1. CsAgPuSeS$_{2}$ in P2$_{1}$/m, #11: HSE06 computed least direct gap 0.66 eV
2. praseodymium indate in Pnma, #62: HSE06 (remark: 4f levels left out) computed band gap 4.24 eV
3. YFePt$_{6}$ intermetallic in P4/mmm, #123: r²SCAN unscreened plasma energy of free electrons 4.20 eV, least unscreened plasma energy over polarisations 3.85 eV, lowest plasmon 22.45 eV, sunlight absorbed by an opaque piece 38 %, daylight through a 10 nm film 13 %, width of hyperbolic range 0.00 eV
4. Sc$_{2}$VAsO$_{8}$ in I-4, #82: r²SCAN density 4.563 g/cm³, mean distance to the nearest neighbour 1.799 Å, lattice constant a 4.844 Å, lattice constant c 10.67 Å, mean distance from the Sc site to its 8 nearest neighbours 2.233 Å
5. silicon, Zn-Sb pair ($\mathrm{Zn_{Si}}$–$\mathrm{Sb_{Si}}$): HSE06 net spin moment (charge 0) 1 μB, net spin moment (charge -1) 0 μB
6. MgBeO$_{2}$ (magnesium beryllium oxide) in I-42d, #122: r²SCAN density 3.00 g/cm³, energy above competing phases 150 meV/atom, cohesive energy 5.62 eV/atom
7. Fe$_{11}$Pt$_{5}$ intermetallic in P4/mmm, #123: r²SCAN magnetic moment 2.20 μB per atom
8. LiCrMo$_{2}$O$_{8}$ (lithium chromium molybdenum oxide) in P-1, #2: r2SCAN+U formation energy -2.11 eV per atom
9. PtF$_{4}$(010) with a Bi$_{2}$OS$_{2}$(001) overlayer: r2SCAN+rVV10 work of separation 0.732 J/m², shortest distance across 2.64 Å, interface dipole -4.05 eV
10. alpha-tin selenide in Pnma, #62, Se self-interstitial ($\mathrm{Se_{i}}$), in the growth that favours it most: r2SCAN+rVV10 with HSE06 band edges (remark: further charges may be stable) formation energy with Fermi level in mid gap 2.13 eV
11. BaLaAuSe$_{3}$ (barium lanthanum gold selenide) in Cmcm, #63: r2SCAN+rVV10 nearest neighbours (Au–Se) 2.61 Å, nearest neighbours (La–Se) 2.99 Å, nearest neighbours (Ba–Se) 3.23 Å
12. Ta2CrCo3 in R-3m: r²SCAN mean interband ε2 from 800 to 2500 nm 53
13. cesium hexachloroniobate(V) in R-3, #148: PET-MAD-S 1.6 (machine-learned potential) formation energy -1.79 eV per atom
14. tetrapalladium sulfide in P-42$_{1}$c, #114: HSE06 lowest optical phonon at the zone centre (negative if imaginary) 36.53 cm⁻¹
15. Ti$_{3}$Co$_{2}$Cu intermetallic in P-3m1, #164, (10-10) face, 7.2 Å film: PBEsol density of states within about 0.2 eV of the Fermi level 1.085 states/eV per atom, largest spin moment on one atom 0.000 μB
16. UNd2Rb2S6 in #12: r2SCAN+rVV10 net moment without 4f moments 0.00 μB per formula unit
17. LaTiPt2Zn in I-4m2: r²SCAN mean spins with what they induce (Ti) 0.52 μB
18. NaAgGaF6 in P42nm: r2SCAN shifted to the HSE06 gap computed onset above band gap 0.00 eV, onset of direct absorption at 10 per μm 3.20 eV, direct absorption at 589 nm 0.00 per μm, efficiency of an ideal solar cell 0.5 μm thick by direct absorption 6.4 %
19. PtS2 in R-3m: r2SCAN+rVV10 shifted to the HSE06 gap refractive index at 589 nm (across c) 4.37, refractive index at 589 nm (along c) 3.88
20. La$_{2}$CuGe$_{6}$ (lanthanum copper germanide) in Amm2, #38: r²SCAN electrons per atom (filled shells, La 5d) 2.3, band centre from the Fermi level (filled shells, La 5d) -2.64 eV, electrons per atom (filled shells, La 4f) 0.2, band centre from the Fermi level (filled shells, La 4f) -1.81 eV, electrons per atom (filled shells, Cu 3d) 9.7, band centre from the Fermi level (filled shells, Cu 3d) -3.97 eV
21. CeO$_{2}$(111) with a cubic C(111) overlayer: r2SCAN+rVV10 shortest distance across 1.42 Å
22. HfRhGe (hafnium rhodium germanide) in P-62m, #189: r²SCAN unscreened plasma energy of free electrons 2.84 eV, least unscreened plasma energy over polarisations 2.32 eV, lowest plasmon 19.14 eV, sunlight absorbed by an opaque piece 49 %, daylight through a 10 nm film 24 %, width of hyperbolic range 0.00 eV
23. KGd(SO$_{4}$)$_{2}$ in P-1, #2: r²SCAN Curie Weiss temperature -0.33 K
24. AgCuS$_{4}$ (silver copper sulfide) in P2/c, #13: r²SCAN nearest neighbours (S–S) 2.06 Å, nearest neighbours (Cu–S) 2.24 Å, nearest neighbours (Ag–S) 2.53 Å